{"compound": "zirconium silicon sulfide", "space_group": "#129", "method": "r²SCAN", "formation energy [eV per atom]": -1.36}
{"compound": "pyrite-type SiN2", "system": "Al_Si center", "method": "r2SCAN, against HSE06's band edges", "defect's acceptor level, above the valence-band top [eV]": 0.37, "defect's deepest level, from the nearer band edge [eV]": 0.37}
{"compound": "BaTiO3", "space_group": "R-3", "system": "on the lattice of BaZrO3", "method": "r²SCAN", "lowest optical phonon at the zone centre (negative if imaginary) [cm⁻¹]": 63.16, "mean electronic relative permittivity": 4.242, "long-wavelength refractive index (mean over directions)": 2.060, "birefringence (extraordinary less ordinary index)": -0.247, "observed": "unstrained BaTiO3 (P4mm): electronic permittivity 5.76 (approximate, square of visible refractive index 2.4), size of the birefringence 0.07 (single crystal); unstrained BaTiO3 (perovskite): refractive index 2.4 (single crystal, n0)"}
{"compound": "SrY2GeN4", "space_group": "#63", "system": "hole transport", "method": "HSE06 with spin–orbit coupling", "Seebeck coefficient at 300 K (doping 1e+18 per cm³) [μV/K]": 540, "Seebeck coefficient at 300 K (doping 1e+19 per cm³) [μV/K]": 347, "Seebeck coefficient at 300 K (doping 1e+20 per cm³) [μV/K]": 193, "Seebeck coefficient at 300 K (doping 1e+21 per cm³) [μV/K]": 104}
{"compound": "BaZr2S4", "space_group": "#63", "method": "r²SCAN", "unscreened plasma energy of free electrons [eV]": 1.82, "least unscreened plasma energy over polarisations [eV]": 0.97, "lowest plasmon [eV]": 12.95, "sunlight absorbed by an opaque piece [%]": 67, "daylight through a 10 nm film [%]": 54, "width of hyperbolic range [eV]": 0.52}
{"compound": "Ag3PSe4", "space_group": "#31", "system": "Au_Ag center (site 1 of 2), x_Au = 16.7%", "method": "HSE06", "remark": "doubtful: this method may have relaxed the cell to another structure than the given one", "calculated widest gap near the Fermi level [eV]": 1.194, "calculated gap between filled and empty levels [eV]": 1.194}
{"compound": "SrNi(CN)4·5H2O", "space_group": "#12", "method": "r2SCAN+rVV10", "elastic constant (C44) [GPa]": 0.8, "elastic constant (C55) [GPa]": 2.7, "elastic constant (C66) [GPa]": 8.7, "elastic constant (C15) [GPa]": -8.4, "elastic constant (C25) [GPa]": -2.1, "elastic constant (C35) [GPa]": -3.3}
{"compound": "Bi2CuSnS5", "space_group": "#36", "method": "r²SCAN", "band centre from the Fermi level (filled shells, Sn 5s) [eV]": -6.55, "electrons per atom (filled shells, Sn 5p)": 1.8, "electrons per atom (filled shells, S 3p)": 4.7, "band centre from the Fermi level (filled shells, S 3p) [eV]": -3.59}
{"compound": "CaAgAs", "space_group": "#189", "method": "HSE06 with spin–orbit coupling", "undoped conductivity over relaxation time (300 K) [×10¹⁸ per Ω m s]": 0.61, "undoped conductivity over relaxation time (600 K) [×10¹⁸ per Ω m s]": 1.9, "undoped conductivity over relaxation time (900 K) [×10¹⁸ per Ω m s]": 3.2}
{"compound": "Im-3m Ta(100) on Fm-3m PbTe(100)", "method": "r2SCAN+rVV10", "shortest distance across [Å]": 2.89}
{"compound": "In2SiTe", "space_group": "#122", "method": "r2SCAN with spin–orbit coupling", "remark": "The undoped crystal's own electrons and holes change the coefficient by 10 μV/K or more up to 10¹⁸ per cm³ at 900 K, and the second set's often at heavier doping and lower temperature too. Those values hang on the gap, and on giving electrons and holes the same relaxation time. r2SCAN usually makes a gap too narrow. HSE06 gives these bands a gap of 0.98 eV", "undoped conductivity over relaxation time (600 K) [×10¹⁸ per Ω m s]": 0.0021, "undoped conductivity over relaxation time (900 K) [×10¹⁸ per Ω m s]": 0.045}
{"compound": "Sc4Ag", "space_group": "#139", "method": "r²SCAN", "reflectance (450 nm) [%]": 43, "reflectance (550 nm) [%]": 50, "reflectance (633 nm) [%]": 47, "reflectance (650 nm) [%]": 48}
{"compound": "KAs4O6Br", "space_group": "#191", "system": "mobile electrons", "method": "HSE06 with spin–orbit coupling", "Seebeck coefficient at 600 K (doping 1e+18 per cm³) [μV/K]": -702, "Seebeck coefficient at 600 K (doping 1e+19 per cm³) [μV/K]": -504, "Seebeck coefficient at 600 K (doping 1e+20 per cm³) [μV/K]": -310, "Seebeck coefficient at 600 K (doping 1e+21 per cm³) [μV/K]": -137}
{"compound": "CrUMoO6", "space_group": "P-31c", "method": "r2SCAN+U", "volume [Å³ per atom]": 12.0}
{"compound": "WTi3SSe7", "space_group": "#156", "system": "lattice parameters set to WMo3SSe7 values", "method": "rVV10", "lowest optical phonon at the zone centre (negative if imaginary) [cm⁻¹]": 12.63}
{"compound": "RbGa3S5", "space_group": "#14", "method": "r2SCAN with spin–orbit coupling", "valence spin splitting [meV]": 0.00, "valence spin splitting coefficient α [eV Å]": 0.00, "conduction spin splitting [meV]": 0.00, "conduction spin splitting coefficient α [eV Å]": 0.00}